Task: estimate the r2SCAN+rVV10 result for Ba4BiSbO (I4mm).
Answer: mh* (ab plane) 0.24 m_e and hole effective mass along the c axis 2.4 m_e

Task: estimate the r2SCAN+rVV10 result for C19H12ClF3O3 (P-1).
Answer: mh* (8° from a) 2.3 m_e and hole effective mass at 10° from the normal to the ac plane 11 m_e

Task: estimate the r2SCAN+U result for TiMo(PO4)3 (R3c).
Answer: hole effective mass along the c axis 36 m_e

Task: estimate the r2SCAN+U result for CaV2O(PO4)2 (Pnma).
Answer: hole effective mass along [010] 1.9 m_e and hole effective mass along the c axis 7.0 m_e